Computed values

Compound; Space group; Case; Method; Remark; Formation energy with Fermi level in mid gap [eV]
ordered Cd0.8Zn0.2Te; #160; Te_{i}, optimal growth conditions for forming the defect; r2SCAN+rVV10 with HSE06 band edges; -; 1.49
Li4SeO5; C2/c; O vacancy, site 8f at 0.18 0.33 0.66, in the growth that favours it most; r2SCAN with HSE06 band edges; further charges may be stable; 1.82
SbAsSe3; #62; Se_{As}, optimal growth conditions for forming the defect; r2SCAN+rVV10 with HSE06 band edges; further charges may be stable; 0.77
ordered Hg0.125Cd0.875Te; #216; Te_{i}, optimal growth conditions for forming the defect; r2SCAN+rVV10 with HSE06 band edges; -; 1.73
LaV3O9; P21/m; interstitial H, in the growth that favours it most; r2SCAN with HSE06 band edges; -; -0.04
PdBaS2; #63; V_{S}, optimal growth conditions for forming the defect; r2SCAN+rVV10 with HSE06 band edges; further charges may be stable; 1.45
Ti2HfCaO7; #2; Li_{Ca}, 2i site, fractional coordinates 0.0, 0.25, 0.01, growth regime where this defect forms most readily; r2SCAN with HSE06 band edges; -; 0.69
La2Zr2O7; Fd-3m; Cl on O's site, site 48f at 0.42 0.12 0.12, in the growth that favours it most; r2SCAN with HSE06 band edges; further charges may be stable; 0.58
chalcopyrite copper aluminum sulfide; -; Al_{S}, optimal growth conditions for forming the defect; r2SCAN with HSE06 band edges; -; 4.66
Mo2O11P2; #62; H_{i}, optimal growth conditions for forming the defect; r2SCAN with HSE06 band edges; -; -0.10
barium hexafluorozirconate; #67; H_{i}, optimal growth conditions for forming the defect; r2SCAN with HSE06 band edges; -; 0.70
CuAu-ordered GaAs0.5P0.5; -; H_{i}, optimal growth conditions for forming the defect; r2SCAN with HSE06 band edges; -; 2.16
caesium tetrafluoroborate; #62; F_{i}, optimal growth conditions for forming the defect; r2SCAN with HSE06 band edges; -; 0.30
NdBa2SbO6; #148; F_{O}, optimal growth conditions for forming the defect; r2SCAN with HSE06 band edges; -; 0.72
Ba3Sr4O7; Immm; Sr vacancy, site 4i at 0 0 0.43, in the growth that favours it most; r2SCAN with HSE06 band edges; further charges may be stable; -0.48
CuY3GeS7; #173; Mg_{Y}, optimal growth conditions for forming the defect; r2SCAN with HSE06 band edges; further charges may be stable; 0.67
zinc-blende gallium(III) nitride; -; H_{i}, optimal growth conditions for forming the defect; r2SCAN with HSE06 band edges; -; 1.79
calcite-type indium orthoborate; #167; V_{In}, optimal growth conditions for forming the defect; r2SCAN with HSE06 band edges; further charges may be stable; 5.32
GaMg2AgTe4; #121; V_{Ga}, optimal growth conditions for forming the defect; r2SCAN+rVV10 with HSE06 band edges; -; 2.05
Zn2MgO3; #44; V_{O}, 4d (0, 0.17, 0.75), growth limit minimizing the defect's ΔHf; r2SCAN with HSE06 band edges; further charges may be stable; 1.09
NaTa3O8; Ibam; Cl on O's site, site 8j at 0.01 0.83 0, in the growth that favours it most; r2SCAN with HSE06 band edges; further charges may be stable; -0.01
RuSi4P4; #1; V_{P}, 1a site (0.16, 0.02, 0.32), most favorable growth conditions for the defect; r2SCAN with HSE06 band edges; -; 2.76
Cu2HgO4; I41/a; interstitial H, in equilibrium with the phases into which the crystal would decompose; r2SCAN with HSE06 band edges; further charges may be stable; 0.54
Mg2Cd3TeS4; I-4m2; S vacancy, site 4f at 0 0.5 0.64, in the growth that favours it most; r2SCAN+rVV10 with HSE06 band edges; further charges may be stable; 1.90